r2SCAN+rVV10 predicts that RbTbZn2S4 in P-3m1, trigonal has a volumetric mass density of 4.50 g/cm³ and an energy above the convex hull of competing phases of 73 meV atom⁻¹.
r²SCAN predicts that Hf4Rh5Sn4 in P-43m, cubic has a volumetric mass density of 11.14 g/cm³, an E_coh of 5.85 eV per atom and a DOS at EF of 0.77 per eV per atom.
r²SCAN predicts that SrBi2Po4 in R-3m, rhombohedral has a volumetric mass density of 8.18 g/cm³, an energy above the convex hull of competing phases of 46 meV atom⁻¹ and an E_coh of 2.73 eV per atom.
r²SCAN gives thallium monosulfide (TlS) in R-3m, rhombohedral a volumetric mass density of 7.76 g/cm³, an energy above the convex hull of competing phases of 25 meV atom⁻¹, an E_coh of 2.83 eV per atom and a DOS at EF of 0.046 per eV per atom. As measured, TlS (tetragonal, I4/mcm) has a density of 7.61 g/cm³.
r²SCAN gives Bi2RuOsO8 in P-1, triclinic a volumetric mass density of 9.24 g/cm³, an energy above the convex hull of competing phases of -2 meV atom⁻¹, an E_coh of 4.70 eV per atom and a DOS at EF of 0.06 per eV per atom.
r²SCAN gives K4P2O7 in Cm a volumetric mass density of 2.49 g/cm³ and an E_coh of 4.71 eV per atom. Experiment gives K4P2O7 (phase not stated) a density of 2.33 g/cm³.
r2SCAN+D3 predicts that bismuth selenoiodide (BiSeI) in Pnma, orthorhombic has a volumetric mass density of 6.91 g/cm³ and an energy above the convex hull of competing phases of -15 meV atom⁻¹. In the lab, BiSeI (Pnma) shows a density of 7.16 g/cm³ (298 K, X-ray).
r²SCAN gives lithium aluminum disulfide (LiAlS2) in Pna21, orthorhombic a volumetric mass density of 2.05 g/cm³, an energy above the convex hull of competing phases of -89 meV atom⁻¹ and an E_coh of 4.24 eV per atom.
r²SCAN predicts that Tl2La2Ti3O10 in I4/mmm, tetragonal has a volumetric mass density of 6.96 g/cm³, an energy above the convex hull of competing phases of 10 meV atom⁻¹ and an E_coh of 6.28 eV per atom.
r2SCAN+rVV10 gives Ba5H2O2I4 in P-4 a volumetric mass density of 4.86 g/cm³, an energy above the convex hull of competing phases of 123 meV atom⁻¹ and an E_coh of 4.08 eV per atom.
r²SCAN gives Li6Pb2O5 in C2/m, monoclinic a volumetric mass density of 5.43 g/cm³, an energy above the convex hull of competing phases of 32 meV atom⁻¹ and an E_coh of 3.98 eV per atom.
r²SCAN gives PtCuAl2 in Fm-3m, cubic a volumetric mass density of 9.46 g/cm³, an energy above the convex hull of competing phases of 75 meV atom⁻¹ and a DOS at EF of 0.21 per eV per atom.
r²SCAN gives WCo2ZnAl4 in I4/mmm, tetragonal a volumetric mass density of 7.61 g/cm³, an E_coh of 4.46 eV per atom and a DOS at EF of 0.09 per eV per atom.
r2SCAN+U predicts that Ba2MnTcO6 in R3m, rhombohedral has a volumetric mass density of 6.53 g/cm³ and an energy above the convex hull of competing phases of -3 meV atom⁻¹.
r²SCAN gives ScThN3 in P4/mbm a volumetric mass density of 7.99 g/cm³, an energy above the convex hull of competing phases of 257 meV atom⁻¹, an E_coh of 6.34 eV per atom and a DOS at EF of 0.10 per eV per atom.
r2SCAN+rVV10 gives KTiIO6 in P312 a volumetric mass density of 3.83 g/cm³, an energy above the convex hull of competing phases of 15 meV atom⁻¹ and an E_coh of 4.41 eV per atom.
r²SCAN gives L21 Fe2VAl a volumetric mass density of 6.96 g/cm³, an energy above the convex hull of competing phases of -49 meV atom⁻¹ and an E_coh of 4.66 eV per atom.
r²SCAN gives Cs2Pt3Se4 in Fmmm, orthorhombic a volumetric mass density of 7.19 g/cm³, an energy above the convex hull of competing phases of -18 meV atom⁻¹ and an E_coh of 4.01 eV per atom.
PBEsol predicts that Ba5Bi2O9Br2 in R32, rhombohedral has a volumetric mass density of 5.81 g/cm³.
PBE gives cobalt orthogermanate (Co2GeO4) in Fd-3m, cubic a volumetric mass density of 5.79 g/cm³, an energy above the convex hull of competing phases of 121 meV atom⁻¹, an E_coh of 4.82 eV per atom and a DOS at EF of 0.59 per eV per atom.
r²SCAN gives Rb3Nb2V3O14 in P31m, trigonal a volumetric mass density of 3.68 g/cm³, an energy above the convex hull of competing phases of 81 meV atom⁻¹ and an E_coh of 5.71 eV per atom.
r²SCAN gives Na2(BF4)(BH4) in Amm2, orthorhombic a volumetric mass density of 1.85 g/cm³ and an E_coh of 4.04 eV per atom.
r²SCAN gives SrFeO2F in Ima2, orthorhombic a volumetric mass density of 5.20 g/cm³, an energy above the convex hull of competing phases of 74 meV atom⁻¹ and an E_coh of 5.32 eV per atom.
r2SCAN+rVV10 predicts that Fe4AlSi5 in Pmma, orthorhombic has a volumetric mass density of 5.57 g/cm³, an energy above the convex hull of competing phases of 25 meV atom⁻¹, an E_coh of 5.03 eV per atom and a DOS at EF of 0.17 per eV per atom.